{"formula": "amorphous Fe44B32Co24", "xc": "r2SCAN", "remark": "a learned potential made the glass", "vibrational specific heat (harmonic, T = 500 K) [J g⁻¹ K⁻¹]": 0.546, "vibrational specific heat (harmonic, T = 600 K) [J g⁻¹ K⁻¹]": 0.559}
{"formula": "ThSn2", "sg": "#63", "xc": "r2SCAN+rVV10", "shear modulus G [GPa]": 44, "elastic modulus [GPa]": 112}
{"formula": "SrMg2VF8", "sg": "#65", "xc": "r2SCAN+U shifted to the HSE06 gap", "direct absorption edge (α = 1 μm⁻¹) [eV]": 6.57, "calculated E_onset − Eg [eV]": 2.76, "direct absorption edge (α = 10 μm⁻¹) [eV]": 6.90, "direct optical absorption coefficient α at λ = 589 nm [per μm]": 0.00, "ideal solar cell efficiency for a 0.5 μm thick absorber with direct absorption only [%]": 0.0}
{"formula": "KNa2Au3C6", "sg": "#12", "xc": "EV93", "CBM effective mass [m_e]": 0.36}